According to r2SCAN+U, harmonic, at constant volume, CeMgF6 (P2_1/c) has a CV at 298 K (harmonic, r²SCAN+U) of 171.2 J/(mol K).

At the PBEsol, harmonic level, ZrN2 (I4/mcm) shows a ratio of upper to lower edge frequency of the lowest phonon band gap (PBEsol, 1 if no gap) of 1.32, a harmonic ZPVE at the GGA-PBEsol level of 83.6 meV/atom and a PBEsol vibrational entropy S_vib at 298 K of 41.1 J/(mol K).